Calculated properties

| formula | symmetry | functional | result |
|---|---|---|---|
| Ir₂NpSi₂ | P4/nmm, #129 | r2SCAN | Bader volume averaged over Np sites 19.2 Å³; Bader volume averaged over Ir sites 22.2 Å³; Bader volume averaged over Si sites 10.4 Å³ |
| CsKSe₄W | P2₁/m, #11 | r²SCAN+rVV10 | mean Bader charge on cesium atoms 0.82 e; mean Bader charge on potassium atoms 0.83 e; mean Bader charge on tungsten atoms 1.47 e; mean Bader charge on selenium atoms -0.78 e |